triclinic C10H12O14Y2 (P-1, #2), holes by HSE06 + SOC (remark: The holes are so heavy that they may hop rather than move in bands, which the calculation assumes) → S at carrier concentration 1e+18 cm⁻³ and T = 600 K 724 μV K⁻¹, S at carrier concentration 1e+19 cm⁻³ and T = 600 K 525 μV K⁻¹, S at carrier concentration 1e+20 cm⁻³ and T = 600 K 326 μV K⁻¹, S at carrier concentration 1e+21 cm⁻³ and T = 600 K 122 μV K⁻¹
monoclinic Sc2O5Se (P21/c, #14), holes by HSE06 + SOC (remark: The holes are so heavy that they may hop rather than move in bands, which the calculation assumes) → S at carrier concentration 1e+18 cm⁻³ and T = 600 K 791 μV K⁻¹, S at carrier concentration 1e+19 cm⁻³ and T = 600 K 592 μV K⁻¹, S at carrier concentration 1e+20 cm⁻³ and T = 600 K 395 μV K⁻¹, S at carrier concentration 1e+21 cm⁻³ and T = 600 K 203 μV K⁻¹
tetragonal CuBaSeF (P4/nmm, #129), holes by HSE06 + SOC → S at carrier concentration 1e+18 cm⁻³ and T = 600 K 630 μV K⁻¹, S at carrier concentration 1e+19 cm⁻³ and T = 600 K 432 μV K⁻¹, S at carrier concentration 1e+20 cm⁻³ and T = 600 K 242 μV K⁻¹, S at carrier concentration 1e+21 cm⁻³ and T = 600 K 94 μV K⁻¹
rhombohedral Mg2BiYO6 (R3, #146), holes by r²SCAN + SOC (remark: The holes are so heavy that they may hop rather than move in bands, which the calculation assumes) → S at carrier concentration 1e+18 cm⁻³ and T = 600 K 882 μV K⁻¹, S at carrier concentration 1e+19 cm⁻³ and T = 600 K 683 μV K⁻¹, S at carrier concentration 1e+20 cm⁻³ and T = 600 K 485 μV K⁻¹, S at carrier concentration 1e+21 cm⁻³ and T = 600 K 286 μV K⁻¹
Ba3Mo2O9 (R-3c), holes by HSE06 + SOC (remark: The holes are so heavy that they may hop rather than move in bands, which the calculation assumes) → S at carrier concentration 1e+18 cm⁻³ and T = 600 K 764 μV K⁻¹, S at carrier concentration 1e+19 cm⁻³ and T = 600 K 565 μV K⁻¹, S at carrier concentration 1e+20 cm⁻³ and T = 600 K 367 μV K⁻¹, S at carrier concentration 1e+21 cm⁻³ and T = 600 K 170 μV K⁻¹
monoclinic CdAg2SiTe3S (Cm, #8), electrons by HSE06 + SOC → S at carrier concentration 1e+18 cm⁻³ and T = 600 K -356 μV K⁻¹, S at carrier concentration 1e+19 cm⁻³ and T = 600 K -180 μV K⁻¹, S at carrier concentration 1e+20 cm⁻³ and T = 600 K -91 μV K⁻¹
alpha-UNa2O4, holes by r²SCAN + SOC → S at carrier concentration 1e+18 cm⁻³ and T = 600 K 747 μV K⁻¹, S at carrier concentration 1e+19 cm⁻³ and T = 600 K 548 μV K⁻¹, S at carrier concentration 1e+20 cm⁻³ and T = 600 K 351 μV K⁻¹, S at carrier concentration 1e+21 cm⁻³ and T = 600 K 166 μV K⁻¹
monoclinic CdAg2SiTe2Se2 (C2, #5), holes by r²SCAN + SOC (remark: The undoped crystal's own electrons and holes change the coefficient by 10 μV/K or more up to 10¹⁹ per cm³ at 900 K, and the second set's often at heavier doping and lower temperature too. Those values hang on the gap, and on giving electrons and holes the same relaxation time. r2SCAN usually makes a gap too narrow. HSE06 gives these bands a gap of 1.18 eV) → S at carrier concentration 1e+18 cm⁻³ and T = 600 K 660 μV K⁻¹, S at carrier concentration 1e+19 cm⁻³ and T = 600 K 465 μV K⁻¹, S at carrier concentration 1e+20 cm⁻³ and T = 600 K 279 μV K⁻¹, S at carrier concentration 1e+21 cm⁻³ and T = 600 K 116 μV K⁻¹
rhombohedral NbNaN2 (R-3m, #166), holes by HSE06 + SOC → S at carrier concentration 1e+18 cm⁻³ and T = 600 K 625 μV K⁻¹, S at carrier concentration 1e+19 cm⁻³ and T = 600 K 428 μV K⁻¹, S at carrier concentration 1e+20 cm⁻³ and T = 600 K 241 μV K⁻¹, S at carrier concentration 1e+21 cm⁻³ and T = 600 K 110 μV K⁻¹
rhombohedral ZnMgTeSe (R3m, #160), holes by r²SCAN + SOC → S at carrier concentration 1e+18 cm⁻³ and T = 600 K 525 μV K⁻¹, S at carrier concentration 1e+19 cm⁻³ and T = 600 K 329 μV K⁻¹, S at carrier concentration 1e+20 cm⁻³ and T = 600 K 149 μV K⁻¹, S at carrier concentration 1e+21 cm⁻³ and T = 600 K 51 μV K⁻¹
rhombohedral TiAg2TeO6 (R3, #146), holes by r²SCAN + SOC (remark: The undoped crystal's own electrons and holes change the coefficient by 10 μV/K or more up to 10¹⁸ per cm³ at 900 K, and the second set's often at heavier doping and lower temperature too. Those values hang on the gap, and on giving electrons and holes the same relaxation time. r2SCAN usually makes a gap too narrow. HSE06 gives these bands a gap of 2.41 eV) → S at carrier concentration 1e+18 cm⁻³ and T = 600 K 828 μV K⁻¹, S at carrier concentration 1e+19 cm⁻³ and T = 600 K 629 μV K⁻¹, S at carrier concentration 1e+20 cm⁻³ and T = 600 K 431 μV K⁻¹, S at carrier concentration 1e+21 cm⁻³ and T = 600 K 232 μV K⁻¹
tetragonal NbGaSr2O6 (I4/m, #87), holes by r²SCAN + SOC → S at carrier concentration 1e+18 cm⁻³ and T = 600 K 802 μV K⁻¹, S at carrier concentration 1e+19 cm⁻³ and T = 600 K 604 μV K⁻¹, S at carrier concentration 1e+20 cm⁻³ and T = 600 K 406 μV K⁻¹, S at carrier concentration 1e+21 cm⁻³ and T = 600 K 212 μV K⁻¹
orthorhombic Sb3AsS6 (Pmc21, #26), electrons by r²SCAN + SOC (remark: The undoped crystal's own electrons and holes change the coefficient by 10 μV/K or more up to 10¹⁸ per cm³ at 900 K, and the second set's often at heavier doping and lower temperature too. Those values hang on the gap, and on giving electrons and holes the same relaxation time. r2SCAN usually makes a gap too narrow. HSE06 gives these bands a gap of 1.42 eV) → S at carrier concentration 1e+18 cm⁻³ and T = 600 K -539 μV K⁻¹, S at carrier concentration 1e+19 cm⁻³ and T = 600 K -342 μV K⁻¹, S at carrier concentration 1e+20 cm⁻³ and T = 600 K -162 μV K⁻¹, S at carrier concentration 1e+21 cm⁻³ and T = 600 K -43 μV K⁻¹
Mg2SnO4 (Pbam), electrons by HSE06 + SOC → S at carrier concentration 1e+18 cm⁻³ and T = 600 K -441 μV K⁻¹, S at carrier concentration 1e+19 cm⁻³ and T = 600 K -248 μV K⁻¹, S at carrier concentration 1e+20 cm⁻³ and T = 600 K -89 μV K⁻¹
monoclinic Sn2Zn2Sb3As (C2, #5), electrons by HSE06 + SOC → S at carrier concentration 1e+18 cm⁻³ and T = 600 K -344 μV K⁻¹, S at carrier concentration 1e+19 cm⁻³ and T = 600 K -209 μV K⁻¹, S at carrier concentration 1e+20 cm⁻³ and T = 600 K -98 μV K⁻¹
tetragonal AgBaSF (P4/nmm, #129), electrons by HSE06 + SOC → S at carrier concentration 1e+18 cm⁻³ and T = 600 K -469 μV K⁻¹, S at carrier concentration 1e+19 cm⁻³ and T = 600 K -274 μV K⁻¹, S at carrier concentration 1e+20 cm⁻³ and T = 600 K -109 μV K⁻¹
NaInCr2O8·2H2O (C2/m), electrons by HSE06 + SOC → S at carrier concentration 1e+18 cm⁻³ and T = 600 K -798 μV K⁻¹, S at carrier concentration 1e+19 cm⁻³ and T = 600 K -600 μV K⁻¹, S at carrier concentration 1e+20 cm⁻³ and T = 600 K -401 μV K⁻¹, S at carrier concentration 1e+21 cm⁻³ and T = 600 K -201 μV K⁻¹
orthorhombic SnSrSeS (Pmm2, #25), holes by r²SCAN + SOC (remark: The undoped crystal's own electrons and holes change the coefficient by 10 μV/K or more up to 10¹⁸ per cm³ at 600 K and up to 10¹⁹ at 900 K, and the second set's often at heavier doping and lower temperature too. Those values hang on the gap, and on giving electrons and holes the same relaxation time. r2SCAN usually makes a gap too narrow. HSE06 gives these bands a gap of 0.47 eV) → S at carrier concentration 1e+18 cm⁻³ and T = 600 K 326 μV K⁻¹, S at carrier concentration 1e+19 cm⁻³ and T = 600 K 249 μV K⁻¹, S at carrier concentration 1e+20 cm⁻³ and T = 600 K 117 μV K⁻¹
tetragonal HfLa2N2S2 (I4/mmm, #139), holes by HSE06 + SOC → S at carrier concentration 1e+18 cm⁻³ and T = 600 K 531 μV K⁻¹, S at carrier concentration 1e+19 cm⁻³ and T = 600 K 334 μV K⁻¹, S at carrier concentration 1e+20 cm⁻³ and T = 600 K 149 μV K⁻¹, S at carrier concentration 1e+21 cm⁻³ and T = 600 K 53 μV K⁻¹
ZnSe, holes by HSE06 + SOC → S at carrier concentration 1e+18 cm⁻³ and T = 600 K 596 μV K⁻¹, S at carrier concentration 1e+19 cm⁻³ and T = 600 K 399 μV K⁻¹, S at carrier concentration 1e+20 cm⁻³ and T = 600 K 213 μV K⁻¹, S at carrier concentration 1e+21 cm⁻³ and T = 600 K 86 μV K⁻¹
monoclinic SnHgAg2Se2S2 (C2, #5), electrons by r²SCAN + SOC (remark: The undoped crystal's own electrons and holes change the coefficient by 10 μV/K or more up to 10¹⁸ per cm³ at 600 K and up to 10¹⁹ at 900 K, and the second set's often at heavier doping and lower temperature too. Those values hang on the gap, and on giving electrons and holes the same relaxation time. r2SCAN usually makes a gap too narrow. HSE06 gives these bands a gap of 0.74 eV) → S at carrier concentration 1e+18 cm⁻³ and T = 600 K -150 μV K⁻¹, S at carrier concentration 1e+19 cm⁻³ and T = 600 K -117 μV K⁻¹, S at carrier concentration 1e+20 cm⁻³ and T = 600 K -48 μV K⁻¹
monoclinic Ta2Ca3O8 (C2/c, #15), holes by r²SCAN + SOC → S at carrier concentration 1e+18 cm⁻³ and T = 600 K 760 μV K⁻¹, S at carrier concentration 1e+19 cm⁻³ and T = 600 K 561 μV K⁻¹, S at carrier concentration 1e+20 cm⁻³ and T = 600 K 362 μV K⁻¹, S at carrier concentration 1e+21 cm⁻³ and T = 600 K 154 μV K⁻¹
triclinic SiAsS (P-1, #2), holes by r²SCAN + SOC → S at carrier concentration 1e+18 cm⁻³ and T = 600 K 634 μV K⁻¹, S at carrier concentration 1e+19 cm⁻³ and T = 600 K 436 μV K⁻¹, S at carrier concentration 1e+20 cm⁻³ and T = 600 K 242 μV K⁻¹, S at carrier concentration 1e+21 cm⁻³ and T = 600 K 80 μV K⁻¹
rhombohedral AgCSO3F3 (R-3, #148), electrons by HSE06 + SOC → S at carrier concentration 1e+18 cm⁻³ and T = 600 K -607 μV K⁻¹, S at carrier concentration 1e+19 cm⁻³ and T = 600 K -408 μV K⁻¹, S at carrier concentration 1e+20 cm⁻³ and T = 600 K -211 μV K⁻¹, S at carrier concentration 1e+21 cm⁻³ and T = 600 K -47 μV K⁻¹